Computed values

DFT (r2SCAN) gives B2 LaMg in Pm-3m an optical reflectivity R at 450 nm of 58 %, an optical reflectivity R at 550 nm of 56 %, an optical reflectivity R at 633 nm of 65 % and an optical reflectivity R at 650 nm of 65 %.
DFT (r2SCAN) gives Mn2CoNi4Cu in I4/mmm a V/N of 11.4 A^3/atom.
DFT (r2SCAN) gives B3 Co7 Y2 in P6/mmm a closest Co–B contact distance of 2.05 angstrom, a Co–Co nearest-neighbor distance of 2.42 angstrom and a closest Y–Co contact distance of 2.88 angstrom.
hybrid DFT (HSE06) predicts that Ag2 Ca1 Ge1 S4 in I222 has a softest optical mode frequency at q = 0 (negative if unstable) of 38.35 1/cm.